PBEsol predicts that the calcium cobalt copper oxide Ca$_2$CoCuO$_4$ in Cmmm has a unit-cell volume of 186.6 Å³ and a number of formula units Z of 2. r2SCAN+D3(BJ) gives the strontium bismuth sulfide Sr$_3$Bi$_2$S$_6$ in R$\bar{3}$m a unit-cell volume (hexagonal axes, 33 atoms) of 880.2 Å³. optB88-vdW gives Ti$_2$Ta$_5$Nb intermetallic in I4/mmm a unit-cell volume of 284.7 Å³ and a number of formula units Z of 2. optB88-vdW predicts that skutterudite RhSb$_3$ has a unit-cell volume (32 atoms) of 856.8 Å³. PBEsol predicts that the vanadium sulfide V$_5$S$_4$ in I4/m has a unit-cell volume of 244.7 Å³, a number of atoms in the cell of 18 and a volume per atom of 13.59 Å³. PET-OMAD-S (machine-learned potential) gives the rubidium cadmium iridium chloride RbCdIrCl$_6$ in C2 a unit-cell volume of 524.0 Å³, a number of formula units Z of 2 and a volume per atom of 29.11 Å³. r2SCAN+rVV10 gives Li4TaCu3P4 in P-43m a unit-cell volume (Z = 1) of 183.1 Å³ and a volume per atom of 15.26 Å³. SevenNet-0 (machine-learned potential) predicts that Sr$_3$AsSb in Pm$\bar{3}$m has a unit-cell volume (5 atoms) of 201.0 Å³. r2SCAN gives PaUCo2 in C2 a unit-cell volume (Z = 4) of 256.5 Å³. PBE predicts that Cs$_3$Br$_2$Cl in Immm has a unit-cell volume of 580.7 Å³ and a number of atoms in the cell of 12. TPSS gives BaPbPBr in Pmm2 a unit-cell volume (Z = 1) of 185.0 Å³. HSE06 gives ThAgNSe in P4/nmm a unit-cell volume of 159.3 Å³ and a number of atoms in the cell of 8. r2SCAN+D3(BJ)-ATM gives the strontium lanthanum niobium oxide Sr$_2$LaNbO$_6$ in Fm$\bar{3}$m a unit-cell volume (40 atoms) of 633.5 Å³. PET-OMAD-S (machine-learned potential) gives W$_2$LaGe$_2$C in P4/mmm a unit-cell volume of 100.1 Å³, a number of formula units Z of 1 and a volume per atom of 16.69 Å³. r2SCAN gives yttrium manganese scandium oxide (YMn₂ScO₆) in P31m a unit-cell volume of 348.0 Å³ and a number of formula units Z of 3. r2SCAN gives the cobalt niobium silicide Co$_2$NbSi in P6$_3$/mmc a unit-cell volume of 100.3 Å³ and a number of atoms in the cell of 8. r2SCAN predicts that the iron cobalt nitride Fe$_3$CoN in Pm$\bar{3}$m has a unit-cell volume (5 atoms) of 53.60 Å³ and a volume per atom of 10.72 Å³. HSE06 gives ZrTiZnGa in I-4m2 a unit-cell volume (8 atoms) of 136.3 Å³. r2SCAN+rVV10 gives BaGa2Br8 in P2/c a unit-cell volume (Z = 2) of 764.5 Å³. r2SCAN gives HfTiSi in P-62m a unit-cell volume of 154.0 Å³ and a number of atoms in the cell of 9. r2SCAN gives the vanadium rhenium nitride V$_3$Re$_4$N$_5$ in P$\bar{6}$m2 a unit-cell volume of 119.6 Å³ and a number of atoms in the cell of 12. MACE-MPA-0 (machine-learned potential) gives ReO3-type ZrCaF$_6$ a unit-cell volume (Z = 4) of 646.4 Å³. r2SCAN predicts that Lu2WO6 in Fddd has a unit-cell volume (Z = 8) of 1034 Å³. PET-OMat-S (machine-learned potential) predicts that CuSn$_4$ intermetallic in Ccce has a unit-cell volume of 500.5 Å³ and a number of atoms in the cell of 20.